Computed values

Calculations on ScIrGe [No. 62] with HSE06+SOC yield a undoped Seebeck coefficient (a, 300 K) of -57 μV/K, a undoped Seebeck coefficient (a, 600 K) of -104 μV/K, a undoped Seebeck coefficient (a, 900 K) of -134 μV/K, a undoped Seebeck coefficient (b, 300 K) of -35 μV/K, a undoped Seebeck coefficient (b, 600 K) of -40 μV/K and a undoped Seebeck coefficient (b, 900 K) of -38 μV/K.

With r2SCAN+D4, we obtain for TaMoTe₄ [No. 31] a resistivity times mean free path of 37.6 10⁻¹⁶ Ω m², a resistivity times mean free path, along the best axis of 21.3 10⁻¹⁶ Ω m², a resistivity times mean free path, along the worst axis of 100.2 10⁻¹⁶ Ω m² and a spin polarisation of the current, negative for the minority spin of 0.00 %.

Calculations on TaMo₃Se₂S₆ [No. 25] with r2SCAN+rVV10 yield an elastic constant (C44) of 12.6 GPa, an elastic constant (C55) of 78.4 GPa and an elastic constant (C66) of 13.2 GPa.

With r2SCAN+rVV10, we obtain for NaSrTaS₄ [No. 11] a field gradient Vzz (Na) of -0.42 ×10²¹ V/m², a field gradient's asymmetry (Na) of 0.94, a quadrupole coupling size (Na) of 1.07 MHz, a highest NQR line (Na) of 0.608 MHz, a field gradient Vzz (Sr) of 3.26 ×10²¹ V/m² and a field gradient's asymmetry (Sr) of 0.95.